formula, space group, case, functional, remark, result
1L BiOI contacted by W (111), -, -, r²SCAN+rVV10 with HSE06 band edges, "the sheet didn't stay whole; this method failed a lab check: a barrier's change between two contacts, against spectra", hole barrier 2.70 eV
Pt2Si3, P63/mmc, "(0001) surface, ending in Si over Pt", DFT (r2SCAN), -, outer atoms move out from slab middle (Si) -0.22 Å
P-3m1 SnS2(0001) on R-3m Sb2Te3(0001), -, -, r²SCAN+rVV10 with HSE06 band edges, -, valence offset (film less substrate) -2.08 eV; conduction offset (film less substrate) -0.00623 eV
GaTi8N4, I4/m, (110) surface, DFT (r2SCAN), -, surface energy 2.14 J/m2